Simulation summary

- PrB2 (P6/mmm): PBE formation energy from the elements -0.23 eV atom⁻¹